DFT results

According to AMSET without the carriers' screening of phonons (r2SCAN's bands fitted to HSE06's, with spin-orbit coupling), RhSbSe in P2₁3, #198 has an AMSET carrier mobility at a p-type doping level of 10¹⁹ cm⁻³ and T = 600 K of 113 cm²/(V s).
According to r²SCAN, PtPd₃La₂Sb₄ in P4̄m2, #115 has an average Bader volume of La of 23.4 Å3, an average Bader volume of Pd of 21.1 Å3, an average Bader volume of Pt of 24.1 Å3 and an average Bader volume of Sb of 23.9 Å3.